{"compound": "Sn2Te2Se", "space_group": "R-3m", "method": "r2SCAN+rVV10", "net moment [μB per formula unit]": 0.00}
{"compound": "PbTiMoO6", "space_group": "P3", "method": "r2SCAN", "net moment [μB per formula unit]": 0.00}
{"compound": "Co28Ni", "space_group": "I-43m", "method": "r2SCAN", "total spin moment [μB per formula unit]": 51.92}
{"compound": "HFeO2", "space_group": "P-1", "method": "PBEsol+U", "total spin moment [μB/formula unit]": 0.00}
{"compound": "Ni2MnS3", "space_group": "P63/mmc", "method": "r2SCAN", "magnetic moment [μB/formula unit]": 0.00}
{"compound": "Cs2Se (cesium selenide)", "space_group": "Fm-3m", "method": "r2SCAN+rVV10", "total spin moment per formula unit [μB]": 0.00}
{"compound": "Al2TiO5 (aluminum titanate)", "space_group": "Pnma", "method": "r2SCAN", "total magnetic moment [μB/formula unit]": 0.00}
{"compound": "Na2RuNbO6", "space_group": "R-3", "method": "r2SCAN", "total magnetic moment [μB per formula unit]": 0.00}
{"compound": "AlHSe", "space_group": "P-1", "method": "r2SCAN+rVV10", "net magnetic moment per formula unit [μB]": 0.00}
{"compound": "LaNiZr2N4", "space_group": "Cmcm", "method": "r2SCAN", "net moment [μB per formula unit]": 0.95}
{"compound": "MnPdTe", "space_group": "R3m", "method": "r2SCAN", "net moment [μB/formula unit]": 0.00}
{"compound": "TiWCo4", "space_group": "F-43m", "method": "PBE", "net magnetic moment per formula unit [μB]": 1.59}
{"compound": "Li2RhAl", "space_group": "F-43m", "method": "r2SCAN", "net magnetic moment per formula unit [μB]": 0.00}
{"compound": "L12 LaPd3", "space_group": "Pm-3m", "method": "r2SCAN+rVV10", "total magnetic moment per formula unit [μB]": 0.00}
{"compound": "ZnAl3As3I2", "space_group": "C2221", "method": "r2SCAN+rVV10", "magnetic moment per formula unit [μB]": 0.00}
{"compound": "Tl4Br3Cl", "space_group": "P4/mmm", "method": "r2SCAN+rVV10", "net moment per formula unit [μB]": 0.00}